When ScGaAl3As5 in Imm2 is calculated with PBEsol, the computed smallest direct gap is 1.091 eV.